Calculated properties

Within DFT (PBEsol), TaVWRu in P4mm (-1.5% uniaxial strain along [110]) is found to have a density of states within about 0.2 eV of the Fermi level of 0.517 states/eV per atom, a mean Fermi velocity of 3.372 10⁵ m/s, an energy relative to the unstrained cell of 2.942 meV/atom and a uniaxial stress, positive in tension of -4.133 GPa. ordered Hf2.5Zr0.5Zn2 in P4/mmm was studied in DFT (r2SCAN), where its interband ε2 (0.5 eV) equals 42, its interband ε2 (0.75 eV) equals 42, its interband ε2 (1 eV) equals 40, its interband ε2 (1.25 eV) equals 26, its interband ε2 (1.5 eV) equals 25 and its interband ε2 (2 eV) equals 25. strontium copper rhenium nitride (Sr2CuReN4) in P21/m was studied in DFT (r2SCAN), where its quadrupole coupling size (Re) equals 199 MHz and its highest NQR line (Re) equals 55.9 MHz. Within DFT (r2SCAN), Hf_Zr (site 3 of 3) in ZrNbCN in P3m1 (doped with 8.33% hafnium) is found to have a density of states within about 0.4 eV of the Fermi level of 0.259 states/eV per atom.